Computed values

HSE06 with spin–orbit coupling predicts that In0.375Ga0.625As/In0.375Al0.625As0.9375Sb0.0625 on AlAs0.5625Sb0.4375(001) has a conduction band step from In0.375Ga0.625As to In0.375Al0.625As0.9375Sb0.0625 of 0.623 eV, a valence band step from In0.375Al0.625As0.9375Sb0.0625 to In0.375Ga0.625As of 0.260 eV, a calculated bandgap of In0.375Ga0.625As of 0.604 eV and a calculated bandgap of In0.375Al0.625As0.9375Sb0.0625 of 1.487 eV. HSE06 with spin–orbit coupling predicts that the Mg0.3125Cd0.6875Te/Ga0.0625In0.9375Sb interface, coherently strained to (110)-oriented Mg0.3125Cd0.6875Te (remark: this method failed a lab check: barrier for electrons) has a conduction band step from Mg0.3125Cd0.6875Te to Ga0.0625In0.9375Sb of -0.741 eV. HSE06 with spin–orbit coupling predicts that the AlAs/Al0.1875In0.8125P interface, coherently strained to (001)-oriented AlAs0.875Sb0.125 has a conduction band step from AlAs to Al0.1875In0.8125P of -0.055 eV, a valence band step from Al0.1875In0.8125P to AlAs of 0.009 eV, a calculated bandgap of AlAs of 1.898 eV and a calculated bandgap of Al0.1875In0.8125P of 1.852 eV. a dielectric-dependent hybrid with spin–orbit coupling gives β-Al0.25Ga1.75O3/β-Al1.25In0.5Ga0.25O3 on β-Ga2O3(001) a conduction band step from β-Al0.25Ga1.75O3 to β-Al1.25In0.5Ga0.25O3 of 0.282 eV, a calculated bandgap of β-Al0.25Ga1.75O3 of 5.231 eV and a calculated bandgap of β-Al1.25In0.5Ga0.25O3 of 5.597 eV. HSE06 with spin–orbit coupling gives the Si0.15625Ge0.71875Sn0.125/Sn0.0625Si0.9375 interface, coherently strained to (001)-oriented Si0.25Ge0.75 a conduction band step from Si0.15625Ge0.71875Sn0.125 to Sn0.0625Si0.9375 of -0.512 eV, a valence band step from Sn0.0625Si0.9375 to Si0.15625Ge0.71875Sn0.125 of 0.691 eV, a calculated bandgap of Si0.15625Ge0.71875Sn0.125 of 0.525 eV and a calculated bandgap of Sn0.0625Si0.9375 of 0.704 eV. a dielectric-dependent hybrid with spin–orbit coupling gives NaNb0.5Sb0.5O3/BiAlO3 on NaNb0.5Sb0.5O3(001) (remark: this method failed a lab check: barrier for electrons) a conduction band step from NaNb0.5Sb0.5O3 to BiAlO3 of -1.066 eV. HSE06 with spin–orbit coupling gives the GaSb0.5As0.5/Al0.0625Ga0.9375As0.625Sb0.375 interface, coherently strained to (001)-oriented InP a conduction band step from GaSb0.5As0.5 to Al0.0625Ga0.9375As0.625Sb0.375 of -0.060 eV, a valence band step from Al0.0625Ga0.9375As0.625Sb0.375 to GaSb0.5As0.5 of 0.041 eV, a calculated bandgap of GaSb0.5As0.5 of 0.741 eV and a calculated bandgap of Al0.0625Ga0.9375As0.625Sb0.375 of 0.722 eV. HSE06 with spin–orbit coupling predicts that the AlSb0.3125As0.6875/AlSb0.6875As0.3125 interface, coherently strained to (001)-oriented InP has a conduction band step from AlSb0.3125As0.6875 to AlSb0.6875As0.3125 of 0.119 eV, a valence band step from AlSb0.6875As0.3125 to AlSb0.3125As0.6875 of -0.318 eV, a calculated bandgap of AlSb0.3125As0.6875 of 1.523 eV and a calculated bandgap of AlSb0.6875As0.3125 of 1.324 eV. HSE06 with spin–orbit coupling gives GaAs0.3125P0.6875/Al0.6875Ga0.3125P on AlP(001) a conduction band step from GaAs0.3125P0.6875 to Al0.6875Ga0.3125P of -0.430 eV, a valence band step from Al0.6875Ga0.3125P to GaAs0.3125P0.6875 of 0.655 eV, a calculated bandgap of GaAs0.3125P0.6875 of 2.00 eV and a calculated bandgap of Al0.6875Ga0.3125P of 2.22 eV. a dielectric-dependent hybrid with spin–orbit coupling predicts that β-Al0.25Ga1.75O3/β-Al0.75In0.25GaO3 on β-Ga2O3(010) has a conduction band step from β-Al0.25Ga1.75O3 to β-Al0.75In0.25GaO3 of 0.256 eV, a calculated bandgap of β-Al0.25Ga1.75O3 of 5.240 eV and a calculated bandgap of β-Al0.75In0.25GaO3 of 5.541 eV. HSE06 with spin–orbit coupling predicts that the Cd0.75Mg0.25S0.3125Se0.625Te0.0625/CdS0.5Se0.3125Te0.1875 interface, coherently strained to (001)-oriented GaSb has a conduction band step from Cd0.75Mg0.25S0.3125Se0.625Te0.0625 to CdS0.5Se0.3125Te0.1875 of -0.156 eV, a valence band step from CdS0.5Se0.3125Te0.1875 to Cd0.75Mg0.25S0.3125Se0.625Te0.0625 of -0.265 eV, a calculated bandgap of Cd0.75Mg0.25S0.3125Se0.625Te0.0625 of 1.822 eV and a calculated bandgap of CdS0.5Se0.3125Te0.1875 of 1.401 eV. HSE06 with spin–orbit coupling predicts that the In0.8125Ga0.1875As0.375P0.625/In0.6875Ga0.3125As0.5625P0.4375 interface, coherently strained to (001)-oriented InP has a conduction band step from In0.8125Ga0.1875As0.375P0.625 to In0.6875Ga0.3125As0.5625P0.4375 of -0.075 eV, a valence band step from In0.6875Ga0.3125As0.5625P0.4375 to In0.8125Ga0.1875As0.375P0.625 of -0.096 eV, a calculated bandgap of In0.8125Ga0.1875As0.375P0.625 of 1.055 eV and a calculated bandgap of In0.6875Ga0.3125As0.5625P0.4375 of 0.884 eV. HSE06 with spin–orbit coupling gives the Cd0.6875Zn0.3125S/MgS interface, coherently strained to (001)-oriented ZnSe a conduction band step from Cd0.6875Zn0.3125S to MgS of 1.207 eV, a valence band step from MgS to Cd0.6875Zn0.3125S of 0.979 eV, a calculated bandgap of Cd0.6875Zn0.3125S of 2.352 eV and a calculated bandgap of MgS of 4.539 eV. HSE06 with spin–orbit coupling gives the ZnSe0.75S0.25/Mg0.4375Hg0.5625S interface, coherently strained to (001)-oriented GaAs a conduction band step from ZnSe0.75S0.25 to Mg0.4375Hg0.5625S of -1.054 eV, a valence band step from Mg0.4375Hg0.5625S to ZnSe0.75S0.25 of 0.388 eV, a calculated bandgap of ZnSe0.75S0.25 of 2.423 eV and a calculated bandgap of Mg0.4375Hg0.5625S of 1.757 eV. HSE06 with spin–orbit coupling predicts that the Al0.25Ga0.75As0.75P0.0625Sb0.1875/In0.0625Al0.9375As0.6875P0.3125 interface, coherently strained to (001)-oriented GaAs has a conduction band step from Al0.25Ga0.75As0.75P0.0625Sb0.1875 to In0.0625Al0.9375As0.6875P0.3125 of -0.243 eV, a valence band step from In0.0625Al0.9375As0.6875P0.3125 to Al0.25Ga0.75As0.75P0.0625Sb0.1875 of 0.807 eV, a calculated bandgap of Al0.25Ga0.75As0.75P0.0625Sb0.1875 of 1.395 eV and a calculated bandgap of In0.0625Al0.9375As0.6875P0.3125 of 1.959 eV. HSE06 with spin–orbit coupling gives the In0.8125Ga0.1875As0.4375Sb0.5625/AlSb interface, coherently strained to (110)-oriented GaSb a conduction band step from In0.8125Ga0.1875As0.4375Sb0.5625 to AlSb of 0.960 eV and a calculated bandgap of AlSb of 1.433 eV. HSE06 with spin–orbit coupling predicts that the InP0.9375As0.0625/GaSb0.75P0.25 interface, coherently strained to (001)-oriented InP has a conduction band step from InP0.9375As0.0625 to GaSb0.75P0.25 of 0.461 eV, a valence band step from GaSb0.75P0.25 to InP0.9375As0.0625 of -0.913 eV, a calculated bandgap of InP0.9375As0.0625 of 1.309 eV and a calculated bandgap of GaSb0.75P0.25 of 0.858 eV. HSE06 with spin–orbit coupling predicts that the Ga0.875Al0.125N/In0.0625Al0.75Ga0.1875N interface, coherently strained to (10−10)-oriented GaN has a conduction band step from Ga0.875Al0.125N to In0.0625Al0.75Ga0.1875N of 0.459 eV, a calculated bandgap of Ga0.875Al0.125N of 3.418 eV and a calculated bandgap of In0.0625Al0.75Ga0.1875N of 4.212 eV.